Computed values

r2SCAN predicts that Ti4TaCo5 [P4/mmm] has an ω_p of 3.85 eV, a root mean square (RMS) electron velocity on the Fermi surface of 3.55 ×10⁵ m/s, a ρλ of 13.5 ×10⁻¹⁶ Ω m², a minimum plasma energy ħω_p of 3.27 eV, a ħω_p (max) of 4.11 eV and a resistivity–mean free path product along the best axis of 11.8 ×10⁻¹⁶ Ω m². r2SCAN predicts that Zn2Pt2Ta [Cmmm] has an ω_p of 5.61 eV, a root mean square (RMS) electron velocity on the Fermi surface of 7.62 ×10⁵ m/s, a ρλ of 12.5 ×10⁻¹⁶ Ω m², a minimum plasma energy ħω_p of 3.13 eV, a ħω_p (max) of 6.63 eV and a resistivity–mean free path product along the best axis of 8.82 ×10⁻¹⁶ Ω m². r2SCAN predicts that orthorhombic Al6Mn has an ω_p of 3.08 eV, a root mean square (RMS) electron velocity on the Fermi surface of 4.31 ×10⁵ m/s, a ρλ of 24.3 ×10⁻¹⁶ Ω m², a minimum plasma energy ħω_p of 2.78 eV, a ħω_p (max) of 3.53 eV and a resistivity–mean free path product along the best axis of 19.9 ×10⁻¹⁶ Ω m². r2SCAN gives BiBaTeO6 [P312] an ω_p of 0.76 eV, a root mean square (RMS) electron velocity on the Fermi surface of 1.32 ×10⁵ m/s, a ρλ of 150 ×10⁻¹⁶ Ω m², a minimum plasma energy ħω_p of 0.48 eV, a ħω_p (max) of 0.86 eV and a resistivity–mean free path product along the best axis of 118 ×10⁻¹⁶ Ω m². r2SCAN gives In3AuCa [P21/m] an ω_p of 4.44 eV, a root mean square (RMS) electron velocity on the Fermi surface of 7.62 ×10⁵ m/s, a ρλ of 20.5 ×10⁻¹⁶ Ω m², a minimum plasma energy ħω_p of 3.68 eV, a ħω_p (max) of 4.93 eV and a resistivity–mean free path product along the best axis of 17.5 ×10⁻¹⁶ Ω m². r2SCAN gives Al2SiO [I-42d] an ω_p of 1.24 eV, a root mean square (RMS) electron velocity on the Fermi surface of 4.07 ×10⁵ m/s, a ρλ of 137 ×10⁻¹⁶ Ω m², a minimum plasma energy ħω_p of 1.14 eV, a ħω_p (max) of 1.29 eV and a resistivity–mean free path product along the best axis of 125 ×10⁻¹⁶ Ω m². r2SCAN+rVV10 gives MnAgTe3 [R-3] an ω_p of 3.04 eV, a root mean square (RMS) electron velocity on the Fermi surface of 4.24 ×10⁵ m/s, a ρλ of 24.5 ×10⁻¹⁶ Ω m², a minimum plasma energy ħω_p of 2.86 eV, a ħω_p (max) of 3.37 eV and a resistivity–mean free path product along the best axis of 21.0 ×10⁻¹⁶ Ω m². r2SCAN gives Al3CuNb3Si2 [P-62m] an ω_p of 3.14 eV, a root mean square (RMS) electron velocity on the Fermi surface of 3.31 ×10⁵ m/s, a ρλ of 17.2 ×10⁻¹⁶ Ω m², a minimum plasma energy ħω_p of 2.80 eV, a ħω_p (max) of 3.73 eV and a resistivity–mean free path product along the best axis of 13.2 ×10⁻¹⁶ Ω m². r2SCAN predicts that Zn15Pt2Sr2 [R-3m] has an ω_p of 3.91 eV, a root mean square (RMS) electron velocity on the Fermi surface of 6.10 ×10⁵ m/s, a ρλ of 21.0 ×10⁻¹⁶ Ω m², a minimum plasma energy ħω_p of 3.51 eV, a ħω_p (max) of 4.62 eV and a resistivity–mean free path product along the best axis of 15.8 ×10⁻¹⁶ Ω m². r2SCAN gives Tl3Y5 [P63/mcm] an ω_p of 1.67 eV, a root mean square (RMS) electron velocity on the Fermi surface of 1.74 ×10⁵ m/s, a ρλ of 35.3 ×10⁻¹⁶ Ω m², a minimum plasma energy ħω_p of 1.60 eV, a ħω_p (max) of 1.79 eV and a resistivity–mean free path product along the best axis of 30.5 ×10⁻¹⁶ Ω m². r2SCAN predicts that Ga2Ba3 [C2/c] has an ω_p of 1.51 eV, a root mean square (RMS) electron velocity on the Fermi surface of 2.49 ×10⁵ m/s, a ρλ of 58.6 ×10⁻¹⁶ Ω m², a minimum plasma energy ħω_p of 1.33 eV, a ħω_p (max) of 1.82 eV and a resistivity–mean free path product along the best axis of 43.6 ×10⁻¹⁶ Ω m². r2SCAN predicts that GaZnHf [P-6m2] has an ω_p of 4.38 eV, a root mean square (RMS) electron velocity on the Fermi surface of 6.01 ×10⁵ m/s, a ρλ of 16.6 ×10⁻¹⁶ Ω m², a minimum plasma energy ħω_p of 3.46 eV, a ħω_p (max) of 5.80 eV and a resistivity–mean free path product along the best axis of 10.5 ×10⁻¹⁶ Ω m². r2SCAN gives RhY2As2 [P63/mmc] an ω_p of 3.12 eV, a root mean square (RMS) electron velocity on the Fermi surface of 3.75 ×10⁵ m/s, a ρλ of 23.9 ×10⁻¹⁶ Ω m², a minimum plasma energy ħω_p of 0.61 eV, a ħω_p (max) of 3.80 eV and a resistivity–mean free path product along the best axis of 16.2 ×10⁻¹⁶ Ω m². r2SCAN gives Ag3Pd12Ti [P4/mmm] an ω_p of 4.12 eV, a root mean square (RMS) electron velocity on the Fermi surface of 3.17 ×10⁵ m/s, a ρλ of 11.6 ×10⁻¹⁶ Ω m², a minimum plasma energy ħω_p of 3.49 eV, a ħω_p (max) of 4.40 eV and a resistivity–mean free path product along the best axis of 10.4 ×10⁻¹⁶ Ω m². r2SCAN+rVV10 predicts that Sr2Ge2Sb [P4/mbm] has an ω_p of 3.48 eV, a root mean square (RMS) electron velocity on the Fermi surface of 7.19 ×10⁵ m/s, a ρλ of 30.2 ×10⁻¹⁶ Ω m², a minimum plasma energy ħω_p of 3.31 eV, a ħω_p (max) of 3.80 eV and a resistivity–mean free path product along the best axis of 22.1 ×10⁻¹⁶ Ω m². r2SCAN gives Pd5Zn3 [Pbam] an ω_p of 3.85 eV, a root mean square (RMS) electron velocity on the Fermi surface of 5.61 ×10⁵ m/s, a ρλ of 20.3 ×10⁻¹⁶ Ω m², a minimum plasma energy ħω_p of 3.17 eV, a ħω_p (max) of 4.31 eV and a resistivity–mean free path product along the best axis of 16.8 ×10⁻¹⁶ Ω m². r2SCAN+rVV10 predicts that Cu2BiTe3 [Cc] has an ω_p of 2.58 eV, a root mean square (RMS) electron velocity on the Fermi surface of 3.46 ×10⁵ m/s, a ρλ of 28.3 ×10⁻¹⁶ Ω m², a minimum plasma energy ħω_p of 2.42 eV, a ħω_p (max) of 2.69 eV and a resistivity–mean free path product along the best axis of 26.3 ×10⁻¹⁶ Ω m². r2SCAN predicts that TaNi14Cu [P4/mmm] has an ω_p of 3.51 eV, a root mean square (RMS) electron velocity on the Fermi surface of 2.14 ×10⁵ m/s, a ρλ of 11.5 ×10⁻¹⁶ Ω m², a minimum plasma energy ħω_p of 2.85 eV, a ħω_p (max) of 3.80 eV and a resistivity–mean free path product along the best axis of 10.7 ×10⁻¹⁶ Ω m². r2SCAN gives Fe3Sn2Ge [P6/mmm] an ω_p of 4.44 eV, a root mean square (RMS) electron velocity on the Fermi surface of 5.45 ×10⁵ m/s, a ρλ of 14.8 ×10⁻¹⁶ Ω m², a minimum plasma energy ħω_p of 4.06 eV, a ħω_p (max) of 5.11 eV and a resistivity–mean free path product along the best axis of 11.0 ×10⁻¹⁶ Ω m². r2SCAN predicts that La3Ru4P4 [Immm] has an ω_p of 2.88 eV, a root mean square (RMS) electron velocity on the Fermi surface of 2.95 ×10⁵ m/s, a ρλ of 19.7 ×10⁻¹⁶ Ω m², a minimum plasma energy ħω_p of 1.94 eV, a ħω_p (max) of 3.47 eV and a resistivity–mean free path product along the best axis of 14.9 ×10⁻¹⁶ Ω m². r2SCAN gives Nb2MnCo3 [R-3m] an ω_p of 1.81 eV, a root mean square (RMS) electron velocity on the Fermi surface of 1.36 ×10⁵ m/s, a ρλ of 22.6 ×10⁻¹⁶ Ω m², a minimum plasma energy ħω_p of 1.72 eV, a ħω_p (max) of 1.86 eV and a resistivity–mean free path product along the best axis of 22.0 ×10⁻¹⁶ Ω m². r2SCAN gives Ru6MnSi5 [Cmmm] an ω_p of 3.28 eV, a root mean square (RMS) electron velocity on the Fermi surface of 4.69 ×10⁵ m/s, a ρλ of 23.3 ×10⁻¹⁶ Ω m², a minimum plasma energy ħω_p of 2.62 eV, a ħω_p (max) of 4.17 eV and a resistivity–mean free path product along the best axis of 13.5 ×10⁻¹⁶ Ω m². r2SCAN gives HfZr2Ni2Pd2Sb4 [Pm] an ω_p of 1.31 eV, a root mean square (RMS) electron velocity on the Fermi surface of 2.19 ×10⁵ m/s, a ρλ of 70.1 ×10⁻¹⁶ Ω m², a minimum plasma energy ħω_p of 0.85 eV, a ħω_p (max) of 1.68 eV and a resistivity–mean free path product along the best axis of 51.4 ×10⁻¹⁶ Ω m². r2SCAN+rVV10 predicts that Ce3LiNa4Se8 [R-3m] has an ω_p of 0.13 eV, a root mean square (RMS) electron velocity on the Fermi surface of 0.11 ×10⁵ m/s, a ρλ of 388 ×10⁻¹⁶ Ω m², a minimum plasma energy ħω_p of 0.02 eV, a ħω_p (max) of 0.16 eV and a resistivity–mean free path product along the best axis of 262 ×10⁻¹⁶ Ω m².